Computed values

AgBiS₂ (R3̄m, #166), (0001) surface, outermost layer a half-occupied layer of Ag, subsurface S, from the bulk band edges; r²SCAN; surface electron affinity (EA) 3.76 eV
V3Cu2 (I4/mmm); r²SCAN; mean atomic volume 12.5 Å3/atom
cubic Cu₃B₇O₁₃Cl boracite, Cl 2p3/2 core level; HSE06; core-electron binding energy (CEBE) measured from the VB top 194.84 eV
Ba₂AgAu₃Al₄ (P4̄m2, #115); r²SCAN; incompressibility 70 GPa